Computed values

formula, symmetry, system, theory, theoretical energy band gap [eV], observed
Ga1 In1 Se2, "P3m1, No. 156", at 1 GPa, DD-PBE0, 1.23, -
AFI-type silica, -, -, HSE, 7.40, SiO2 (phase not stated): band gap = 9.0 eV (300 K)
Br6 La1 Sr1 Tl1, "P3̄1c, No. 163", -, HSE, 4.56, -
Br6 Cs1 Rb1 Ti1, "P312, No. 149", -, r2SCAN+rVV10, 1.98, -